formula & symmetry & method & lithium K-edge XANES linear dichroic signal [Mb] & redshift of the first lithium K-edge peak from the conduction band onset by the Bethe-Salpeter equation [eV] \\
\hline
Cs3LiF4 & R-3c & BSE on r2SCAN & 16.20 & 2.5 \\